Simulation summary

With DFT (PBEsol), we obtain for InAu (space group C2/m) a volume of the unit cell (Z = 2) of 86.96 Å³.

With DFT (r2SCAN), we obtain for BaIrSn (space group P4/nmm) a volume of the unit cell (Z = 2) of 172.3 Å³.

Calculations on Rb3KGa4O8 (space group P21/c) with r2SCAN+rVV10 yield a volume of the unit cell of 1005 Å³ and a number of formula units Z of 4.

Calculations on CaAl4O7 (space group Cmcm) with DFT (r2SCAN) yield a volume of the unit cell of 444.5 Å³ and a number of formula units Z of 4.

Calculations on InRhLu (space group Pnma) with DFT (r2SCAN) yield a volume of the unit cell (Z = 4) of 243.1 Å³ and a volume per atom of 20.26 Å³.

Calculations on Cu2ScLuO2Se2 (space group P4mm) with DFT (PBEsol) yield a volume of the unit cell of 119.0 Å³ and a number of formula units Z of 1.

With PET-MAD-S 1.6 (machine-learned potential), we obtain for MgSnO2 (space group Pmm2) a volume of the unit cell of 288.1 Å³ and a number of atoms in the cell of 16.

Calculations on ordered PtGe0.5Si0.5 (space group P2_1/m) with PET-OMat-S (machine-learned potential) yield a volume of the unit cell (8 atoms) of 128.8 Å³.

Calculations on Th2HSe (space group P4/nmm) with DFT (r2SCAN) yield a volume of the unit cell of 188.5 Å³ and a number of formula units Z of 2.

With DFT (r2SCAN), we obtain for CaB2SiO6 (space group R-3) a volume of the unit cell (hexagonal axes, 30 atoms) of 283.7 Å³.

Calculations on rocksalt ScSe with PET-OMat-S (machine-learned potential) yield a volume of the unit cell of 164.7 Å³ and a number of formula units Z of 4.

Calculations on Al4PtRu3 (space group Pmmm) with DFT (PBEsol) yield a volume of the unit cell of 106.8 Å³, a number of formula units Z of 1 and a volume per atom of 13.35 Å³.